{"formula": "orthorhombic BeSiN2", "sg": "Pna21", "case": "holes", "xc": "PBEsol on HSE06 bands", "remark": "Along at least one direction, the mobility isn't converged", "transport effective mass along the a axis at 300 K [m_e]": 2.6, "transport effective mass along the b axis at 300 K [m_e]": 2.1, "conductivity effective mass m*σ along c (T = 300 K) [m_e]": 0.95}